Calculated properties

When the (001) surface plane of TlBF$_4$ in No. 62 (terminated by F over F and Tl) is calculated with DFT-r2SCAN, the tensile surface stress averaged over directions is 0.2 N/m.

When C$_{14}$H$_8$S$_2$ in No. 14 is calculated with r2SCAN+rVV10, the bulk modulus is 12 GPa.